Calculated properties

Ba2AlUO6 (barium aluminum uranium oxide) [Fm-3m, no. 225] was studied in HSE, where its calculated VBM–CBM gap equals 4.18 eV.
Ga5N2PSb2 [R3m, no. 160] (at a pressure of 5 GPa) was studied in BEEF-vdW, where its calculated VBM–CBM gap equals 0.00 eV.
Within r²SCAN, Nb2RuSi2 (niobium ruthenium silicide) [P4/mbm, no. 127] is found to have a calculated VBM–CBM gap of 0.00 eV.
Within HSE, Ba4Bi2Te (barium bismuth telluride) [I-42d, no. 122] is found to have a calculated VBM–CBM gap of 1.45 eV.